Simulation summary

SbP₃O₉ in C222₁, No. 20 | DFT (r2SCAN) | mean Bader effective charge Q_B of Sb: 2.26 e | mean Bader effective charge Q_B of P: 3.88 e | mean Bader effective charge Q_B of O: -1.55 e
Sr₃Zn₃Si₂ in Cmcm, No. 63 | DFT (r2SCAN) | mean Bader effective charge Q_B of Sr: 1.35 e | mean Bader effective charge Q_B of Zn: -0.53 e | mean Bader effective charge Q_B of Si: -1.24 e